Simulation summary

At the r²SCAN+rVV10 level, monolayer GaSe on 1T-TaS2 shows a unrelaxed work of separation of 0.260 J/m², a spacing of 3.34 Å, a work function of the contact of 5.19 eV and a change of vacuum level on adding the sheet of -0.103 eV.